{"compound": "SnSi3O8", "space_group": "C2", "method": "rigid-ion Morse (force field)", "volume of the conventional unit cell [Å³]": 354.5, "number of formula units Z": 2}
{"compound": "trigonal MgCd2Se3", "space_group": "#164", "method": "PET-OMAD-S (machine-learned potential)", "volume of the conventional unit cell [Å³]": 130.1, "number of atoms in the cell": 6, "volume per atom [Å³]": 21.68}
{"compound": "In2Ga2SbP3", "space_group": "Cmm2", "method": "DFT (r2SCAN)", "volume of the conventional unit cell (16 atoms) [Å³]": 399.5, "volume per atom [Å³]": 24.97}
{"compound": "cubic Fe3Co9Si4", "space_group": "#221", "method": "DFT (r2SCAN)", "volume of the conventional unit cell (Z = 1) [Å³]": 173.1}
{"compound": "Ge5Se2Te3", "space_group": "R-3m", "method": "PET-OMat-S (machine-learned potential)", "volume of the conventional unit cell (hexagonal axes) [Å³]": 758.7, "number of formula units Z": 3}
{"compound": "Cr2SiTe4", "space_group": "Fd-3m", "method": "DFT (r2SCAN)", "volume of the conventional unit cell (56 atoms) [Å³]": 1530, "volume per atom [Å³]": 27.32}
{"compound": "hexagonal BaAuGa", "space_group": "#194", "method": "DFT (r2SCAN)", "volume of the conventional unit cell [Å³]": 171.2, "number of atoms in the cell": 6}
{"compound": "cubic Ta6WMnFe8Sb8", "space_group": "#216", "method": "DFT (r2SCAN)", "volume of the conventional unit cell [Å³]": 1644, "number of atoms in the cell": 96}
{"compound": "K2CaTe2", "space_group": "Ibam", "method": "r2SCAN+SOC", "volume of the conventional unit cell (Z = 4) [Å³]": 864.0}
{"compound": "trigonal InAgB2C2", "space_group": "#164", "method": "rev-vdW-DF2", "volume of the conventional unit cell [Å³]": 67.46, "number of atoms in the cell": 6}
{"compound": "wurtzite InAs", "space_group": "P63mc", "method": "DFT (r2SCAN)", "volume of the conventional unit cell (4 atoms) [Å³]": 114.0}
{"compound": "tetragonal Ba2HfO4", "space_group": "#139", "method": "DFT (PBE)", "volume of the conventional unit cell (Z = 2) [Å³]": 239.6}
{"compound": "tetragonal Ga2InN3", "space_group": "#119", "method": "DFT (LDA)", "volume of the conventional unit cell (Z = 2) [Å³]": 150.9, "volume per atom [Å³]": 12.58}
{"compound": "rhombohedral RuPt2AgCu4", "space_group": "#166", "method": "MACE-MPA-0 (machine-learned potential)", "volume of the conventional unit cell (hexagonal axes) [Å³]": 332.5, "number of atoms in the cell": 24}
{"compound": "orthorhombic BaSrTi2O6 (BST50)", "space_group": "#38", "method": "rigid-ion Morse (force field)", "remark": "doubtful", "volume of the conventional unit cell (20 atoms) [Å³]": 249.0}
{"compound": "tetragonal LaAgOSe", "space_group": "#129", "method": "DFT (PBEsol)", "volume of the conventional unit cell (Z = 2) [Å³]": 153.1, "volume per atom [Å³]": 19.14}
{"compound": "orthorhombic B5N3As2", "space_group": "#44", "method": "DFT (r2SCAN)", "volume of the conventional unit cell (Z = 2) [Å³]": 174.2}
{"compound": "SrCa3Zn2N4", "space_group": "Amm2", "method": "PBE+D3(BJ)", "volume of the conventional unit cell [Å³]": 332.8, "number of atoms in the cell": 20}
{"compound": "trigonal Mo2STe3", "space_group": "#164", "method": "r2SCAN+rVV10", "volume of the conventional unit cell [Å³]": 283.2, "number of formula units Z": 2}
{"compound": "orthorhombic TiMoRu2", "space_group": "#63", "method": "HISS", "volume of the conventional unit cell [Å³]": 227.7, "number of formula units Z": 4}
{"compound": "monoclinic Pb15RhS32", "space_group": "#5", "method": "hybrid DFT (HSE06)", "volume of the conventional unit cell (96 atoms) [Å³]": 2293}
{"compound": "Ge5Sn", "space_group": "P-62m", "method": "DFT (LDA)", "volume of the conventional unit cell (Z = 2) [Å³]": 281.8}
{"compound": "monoclinic ZnTi2GeS6", "space_group": "#8", "method": "DFT (r2SCAN)", "volume of the conventional unit cell [Å³]": 411.2, "number of atoms in the cell": 20}
{"compound": "monoclinic MgCd2ZnSO3", "space_group": "#6", "method": "r2SCAN+rVV10", "volume of the conventional unit cell [Å³]": 124.5, "number of atoms in the cell": 8}